Task: estimate the DFT-HSE06 result for SrInP (No. 156).
Answer: theoretical least direct gap 0.95 eV and theoretical band gap with spin-orbit coupling 0.85 eV

Q: What does DFT-HSE06 give for BSeCl (No. 12)?
A: The theoretical least direct gap is 2.98 eV and the theoretical band gap with spin-orbit coupling is 2.88 eV.